Simulation summary

| crystal | space group | method | result |
|---|---|---|---|
| Pd | Fm-3m | LDA | volume of the unit cell 56.72 Å³; number of atoms in the cell 4 |
| HfZrSn2S4Se4 | C2/m | rev-vdW-DF2 | volume of the unit cell 573.4 Å³; number of formula units Z 2 |